First-principles data

crystalline BeNi gate on a-Al2O3 / DFT-r2SCAN (remark: a learned potential made the glass; this method failed its lab check) / metal gate effective work function 4.318 eV
Hf3Ru gate on a-HfO2 / DFT-r2SCAN (remark: a learned potential made the glass; this method failed a lab check: effective work function on HfO₂) / metal gate effective work function 3.38 eV
crystalline Hf3TiN4 gate on a-Al2O3, with 2 interfacial O atoms per nm² / DFT-r2SCAN (remark: a learned potential made the glass; this method failed its lab check) / metal gate effective work function 3.830 eV
crystalline TaC on amorphous HfO2 with 7 O/nm² between them / DFT-r2SCAN (remark: a learned potential made the glass; this method failed its lab check) / metal gate effective work function 4.038 eV
crystalline IrTa gate on a-ZrO2, with 2 interfacial O atoms per nm² / DFT-r2SCAN (remark: a learned potential made the glass; this method failed its lab check) / metal gate effective work function 4.152 eV
Mn3Zn gate on a-HfO2 / DFT-r2SCAN (remark: a learned potential made the glass; this method failed a lab check: effective work function on HfO₂) / metal gate effective work function 3.89 eV
crystalline HfTaC2 gate on a-HfSiO4, with 4.5 interfacial O atoms per nm² / DFT-r2SCAN (remark: a learned potential made the glass; this method failed its lab check) / metal gate effective work function 4.045 eV
crystalline HfTiN2 gate on a-HfO2, with 4.5 interfacial O atoms per nm² / DFT-r2SCAN (remark: a learned potential made the glass; this method failed its lab check) / metal gate effective work function 4.325 eV
crystalline Ti3Hf gate on a-HfO2, with 2 interfacial O atoms per nm² / DFT-r2SCAN (remark: a learned potential made the glass; this method failed its lab check) / metal gate effective work function 3.608 eV
TlSi gate on a-Al2O3 / DFT-r2SCAN (remark: a learned potential made the glass; this method failed a lab check: effective work function on HfO₂) / metal gate effective work function 4.09 eV
Pt3Tl gate on a-Al2O3 / DFT-r2SCAN (remark: a learned potential made the glass; this method failed a lab check: effective work function on HfO₂) / metal gate effective work function 4.721 eV
Y3Hf gate on a-ZrO2 / DFT-r2SCAN (remark: a learned potential made the glass; this method failed a lab check: effective work function on HfO₂) / metal gate effective work function 3.58 eV